Q: What does PBEsol+DMFT give for NiTaO4 (F222) (constrained to the FeTaO4 lattice)?
A: The electronic specific heat coefficient is 24.816 mJ/(mol K²).

Q: What does PBEsol+DMFT give for L12 PtNi3 (Pm-3m) (uniaxial ε_[110] = +3%, ε_⊥ = 0)?
A: The electronic specific heat coefficient is 42.96 mJ/(mol K²).

Q: What does PBEsol+DMFT give for NbPSe (P4/nmm) (constrained to the UPSe lattice)?
A: The electronic specific heat coefficient is 5.589 mJ/(mol K²).

Q: What does PBEsol+DMFT give for a (10-10)-oriented surface of Hf2CrB6 (P6/mmm) (13.8 Å thin film)?
A: The electronic specific heat coefficient is 48.474 mJ/(mol K²).

Q: What does PBEsol+DMFT give for TiCoIrSn (I-4m2)?
A: The electronic specific heat coefficient is 8.260 mJ/(mol K²).

Q: What does PBEsol+DMFT give for a sheet of Nb2WS6 (C2/m) (1 layer)?
A: The electronic specific heat coefficient is 7.461 mJ/(mol K²).

Q: What does PBEsol+DMFT give for Ti2TaSn (P42/mmc) (+2% biaxial strain in the (001) plane)?
A: The electronic specific heat coefficient is 24.260 mJ/(mol K²).

Task: estimate the PBEsol+DMFT result for the (001) surface of WRu2 (I41/amd) (11.7 Å film).
Answer: electronic specific heat coefficient 6.582 mJ/(mol K²)

Task: estimate the PBEsol+DMFT result for Mg2Ni3As (R-3m).
Answer: electronic specific heat coefficient 10.170 mJ/(mol K²)

Q: What does PBEsol+DMFT give for ZrNi2Si2 (I4/mmm)?
A: The electronic specific heat coefficient is 6.355 mJ/(mol K²).

Q: What does PBEsol+DMFT give for ordered Mo2.5W0.5Co (P-4m2)?
A: The electronic specific heat coefficient is 19.156 mJ/(mol K²).

Q: What does PBEsol+DMFT give for TaCo2As2 (P-3m1) (constrained to the TaCo2P2 lattice)?
A: The electronic specific heat coefficient is 7.135 mJ/(mol K²).

Q: What does PBEsol+DMFT give for Cr2Mn (Cmcm) (biaxially strained by -1.6% in the (010) plane)?
A: The electronic specific heat coefficient is 12.513 mJ/(mol K²).

Task: estimate the PBEsol+DMFT result for ordered Hf0.5Zr0.5Ni2 (P-3m1).
Answer: electronic specific heat coefficient 7.113 mJ/(mol K²)

Q: What does PBEsol+DMFT give for a (010)-oriented surface of TiW3 (Immm) (4.4 Å thin film)?
A: The electronic specific heat coefficient is 12.560 mJ/(mol K²).

Q: What does PBEsol+DMFT give for V2CrW3Pt6 (C2/m) (remark: not the ground state)?
A: The electronic specific heat coefficient is 36.49 mJ/(mol K²).